Computed values

## RbDy2CuSe4 (space group Cmcm, orthorhombic)
r2SCAN+rVV10 results
rms displacement along one axis at 0 K (Rb): 0.049 Å
rms displacement along one axis at 0 K (Dy): 0.036 Å
rms displacement along one axis at 0 K (Cu): 0.052 Å
rms displacement along one axis at 0 K (Se): 0.043 Å

## amorphous 77.3SiO2-12.9Al2O3-9.8Ta2O5 (mol%)
HSE06 results
remark: a learned potential made the glass
theoretical gap with tail states: 4.761 eV

## SrZnOSe (space group P63mc, hexagonal)
r²SCAN results
electron density of states mass: 0.23 m_e
effective density of conduction states at 300 K: 2.7e+18 per cm³
distance to the next conduction band: 0.44 eV
hole mass: 0.96 m_e
hole density of states mass: 1.7 m_e
effective density of valence states at 300 K: 5.7e+19 per cm³

## Zr2ZnGe2 (space group C2/m, monoclinic)
r²SCAN results
absorption of a small sphere in water (400 to 700 nm): 12 μm²/μm³
absorption of a small sphere in water (700 to 1350 nm): 4.8 μm²/μm³